Simulation summary

We ran r2SCAN+SOC on C₁₄H₁₀Hg₂S₂ (space group P1̄, no. 2) and found that its valence-band spin splitting Δv is 0.00 meV, its valence-band spin-splitting coefficient α is 0.00 eV Å, its conduction band spin-splitting energy is 0.00 meV and its linear spin-splitting coefficient of the conduction band is 0.00 eV Å.

We ran GGA-PBEsol on Mg₂HfPt₃ (space group P3̄m1, no. 164) and found that its average volume per atom is 16.4 Å^3/atom.

We ran r2SCAN+rVV10 on Ge₀.₁₈As₀.₄₁Te₀.₄₁ glass (remark: a learned potential made the glass) and found that its density is 5.20 g/cm3.

We ran r²SCAN on HgAl₂Se₄ (space group Fd3̄m, no. 227) and found that its bulk modulus is 71 GPa. In the lab, HgAl2Se4 (defect chalcopyrite, I-4) shows a bulk modulus of 66 GPa.

We ran r2SCAN+SOC on SrAg2PtGe (space group I4mm) and found that its ΔHf is -0.39 eV/atom.

We ran r²SCAN on the (102) La₂NSe surface (space group P4/nmm, no. 129) and found that its surface formation energy is 0.57 J/m².

When ordered CoGa₀.₅Al₀.₅ (space group P4/mmm, no. 123) is calculated with r²SCAN, the average spin moment per Co atom including induced moments is 0.49 Bohr magnetons.

We ran r²SCAN on InMoSbO₆ (space group P4₂nm, no. 102) and found that its C11 is 261 GPa, its C12 is 182 GPa, its C13 is 157 GPa, its C33 is 417 GPa, its C44 is 84.5 GPa and its C66 is 192 GPa.

We ran r2SCAN+rVV10 on GaS (space group P-6m2) and found that its bulk modulus is 36 GPa. Experimentally, GaS (P63/mmc) has a bulk modulus of 37 GPa.

We ran r2SCAN+rVV10 on GeB₂Se₅ (space group Cmc2₁, no. 36) and found that its average volume per atom is 19.9 Å^3/atom.

When spinel CoRh₂O₄ is calculated with r2SCAN+U, the dω_max/dP is 4.5 cm-1/GPa, the γi of the highest-frequency mode is 1.47, the minimum Grüneisen coefficient of vibrational modes with wavenumbers of at least 50 cm-1 is -0.06 and the bulk modulus B is 201 GPa.

We ran PET-OMat-S (machine-learned potential) on ZrNbC (space group P3m1, no. 156) (superlattice, 1/1 stacking) and found that its Hill-averaged shear modulus GH is 53.82 GPa, its Hill Young's modulus EH is 144.9 GPa, its highest Γ-point phonon frequency of the simulation cell is 565.6 cm^-1, its ν (Hill average) is 0.346, its longitudinal wave velocity of the polycrystalline aggregate is 5.739 km s⁻¹ and its vt (polycrystal) is 2.784 km s⁻¹.

When As_Al in Sr₃AlAs₃ (space group Cmce, no. 64) is calculated with r2SCAN+rVV10 with HSE06 band edges, the emission linewidth at 300 K for electron capture by the +1 charge state is 0.30 eV.

When MgAg(100) on NbP(001) is calculated with r2SCAN+rVV10, the shortest distance across the interface is 2.78 Å and the CPD is -0.0404 eV.

When a neutral O interstitial in CsCl-type CaPd (space group Pm-3m) (32-atom cell) is calculated with r²SCAN, the average DOS within approximately ±0.4 eV of the Fermi level is 0.319 states/eV per atom.

When double perovskite MgLa₂GeO₆ is calculated with HSE12+SOC, the calculated direct band gap is 6.662 eV.